DFT results

Calculations on In2TeS4 (space group I4/m) with an estimate of the branch point (r2SCAN) yield a charge neutrality level above the VBM of 0.68 eV.